Calculations on Mg2Ta2O7 (space group P-1) with r²SCAN yield a hole mass (at 14° from [1−11]) of 2.0 m_e, a hole mass (at 10° from [10−1]) of 3.1 m_e and a hole mass (at 20° from [111]) of 7.9 m_e.